Computed values

Na2PtF6 in P-3m1; PET-MAD-S 1.6 (machine-learned potential); unit cell volume 111.3 Å³; number of formula units Z 1; volume per atom 12.37 Å³
trigonal SnC in P3m1; PET-MAD-S 1.6 (machine-learned potential); unit cell volume 160.8 Å³; number of atoms in the cell 10
tetragonal UPtGe in I41md; r²SCAN; unit cell volume 255.6 Å³; number of formula units Z 4
orthorhombic Ca3Ga2Sn2 in Immm; r²SCAN; unit cell volume 382.1 Å³; number of atoms in the cell 14
VPtGe in P21/m; r²SCAN; unit cell volume 86.89 Å³; number of atoms in the cell 6
Sr8N4S in F-43m; r2SCAN+rVV10; unit cell volume (52 atoms) 1426 Å³
tetragonal BaRuIrGe2 in I-4m2; LDA; unit cell volume (Z = 2) 197.7 Å³
orthorhombic IrIn4 in Cmmm; r²SCAN; unit cell volume 230.3 Å³; number of atoms in the cell 10
CdCoSe2 in R3m; PBEsol; unit cell volume (hexagonal axes, Z = 3) 273.5 Å³; volume per atom 22.79 Å³
tetragonal GeSiO4 in I41md; PBEsol; unit cell volume (24 atoms) 209.2 Å³
monoclinic C11H11BrO2S in Cc; r2SCAN+rVV10; unit cell volume 1083 Å³; number of formula units Z 4
tetragonal Pd5AgSi in P4/mmm; r2SCAN+rVV10; unit cell volume 106.3 Å³; number of formula units Z 1
Hf2B3C in Imm2; MACE-MPA-0 (machine-learned potential); unit cell volume (12 atoms) 113.1 Å³
Ti4IrAu3 in P4/mmm; MACE-MPA-0 (machine-learned potential); unit cell volume (8 atoms) 133.6 Å³
cubic Zn2Ge in Fd-3m; PET-MAD-S 1.6 (machine-learned potential); unit cell volume (24 atoms) 390.8 Å³
orthorhombic Ti5ON4 in Immm; r²SCAN; unit cell volume 190.6 Å³; number of formula units Z 2